First-principles data

DFT-LDA gives NaCl-type CaTe a cell volume V (8 atoms) of 241.8 Å³ and a volume per atom of 30.22 Å³.

r2SCAN meta-GGA gives Si3SnC2 (space group P321) a cell volume V of 175.8 Å³ and a number of formula units Z of 2.

r2SCAN meta-GGA gives Pd4AuSb (space group C2/m) a cell volume V (Z = 2) of 194.9 Å³.

DFT-LDA gives graphite (C) (space group P63/mmc) a cell volume V (4 atoms) of 33.27 Å³.

Stillinger-Weber (force field) gives Hg2SSe (space group Cm) a cell volume V (24 atoms) of 637.7 Å³.

DFT (PBEsol) predicts that Cd3PbSn2Se4Te2 (space group C2) (remark: doubtful: it relaxed to a cell whose proportions differ from the given one's by over 8%) has a cell volume V of 629.8 Å³ and a number of atoms in the cell of 24.

r2SCAN meta-GGA predicts that LaIrSn3 (space group I4mm) has a cell volume V of 252.7 Å³ and a number of formula units Z of 2.

DFT-LDA predicts that Cs2AuCuTe2 (space group C2/m) has a cell volume V of 426.5 Å³, a number of atoms in the cell of 12 and a volume per atom of 35.54 Å³.

r2SCAN meta-GGA gives CsKSb2O4 (space group C2) a cell volume V of 362.9 Å³ and a number of formula units Z of 2.

r2SCAN+U predicts that Sn8W8O33 (space group P1) has a cell volume V (Z = 1) of 665.4 Å³.

r2SCAN+rVV10 gives AgBaLuSe3 (space group Cmcm) a cell volume V of 624.0 Å³ and a number of atoms in the cell of 24.

r2SCAN meta-GGA gives Cd3Mn2S5 (space group I-4m2) a cell volume V (Z = 2) of 474.2 Å³.